| formula | space group | case | functional | volume [Å³/atom] |
|---|---|---|---|---|
| La₂PdAs₂ | P6₃/mmc, hexagonal | (0001) plane strained biaxially by +1% | r²SCAN | 25.7 |